{"formula": "B1 KBr", "case": "electron transport", "xc": "HSE06 + SOC", "Seebeck coefficient S at T = 300 K and doping concentration 1e+18 cm⁻³ [uV/K]": -368, "Seebeck coefficient S at T = 300 K and doping concentration 1e+19 cm⁻³ [uV/K]": -181, "Seebeck coefficient S at T = 300 K and doping concentration 1e+20 cm⁻³ [uV/K]": -53}
{"formula": "La2GeI2(0001) (R-3m) on top of GaSb(111)A (F-43m)", "xc": "r²SCAN+rVV10 with HSE06 band edges", "band offset VBM(La2GeI2) − VBM(GaSb) [eV]": -0.239, "band offset CBM(La2GeI2) − CBM(GaSb) [eV]": -0.218}
{"formula": "RbK3Hg4Sb4Te10Se2", "sg": "P1", "xc": "Boltzmann equation in r²SCAN", "relative coherence contribution to the lattice thermal conductivity at 300 K (BTE, r2SCAN) [%]": 39.00, "r2SCAN Boltzmann-transport lattice thermal conductivity anisotropy (highest/lowest direction) at 300 K": 1.94, "worst-direction phonon thermal conductivity k_ph at 300 K (Boltzmann transport, r2SCAN) [W m-1 K-1]": 0.17, "mean relative phonon linewidth at 300 K (BTE, r2SCAN) [%]": 7.20, "r²SCAN-calculated mean κ_ph at 300 K [W m-1 K-1]": 0.26}
{"formula": "AuGaI2Br2", "sg": "P1", "xc": "HSE06", "calculated bandgap energy [eV]": 3.31}
{"formula": "Hf2CrS4", "sg": "#12", "xc": "r²SCAN", "total magnetic moment per atom [μB/atom]": 0.00}
{"formula": "FeCu2Ba2O6", "sg": "#12", "xc": "r²SCAN+U", "resistivity–mean free path product along the worst axis [×10⁻¹⁶ Ω m²]": 169, "spin polarization of the current [%]": 100}
{"formula": "LuCo2Ge2", "sg": "I4/mmm", "xc": "r²SCAN", "density of electronic states g(E) within roughly 0.2 eV on either side of the Fermi level [states/eV per atom]": 0.468}
{"formula": "LaMgZn2Al", "sg": "I-4m2", "xc": "r²SCAN", "ΔH_f [eV/atom]": -0.38}